Simulation summary

lanthanum oxytelluride (space group I4/mmm, no. 139), La-site Ca by the study of a defect (r2SCAN, against HSE06's band edges) -> energy of formation of the defect with the Fermi energy at the gap centre, in the growth limit that favours it -0.53 eV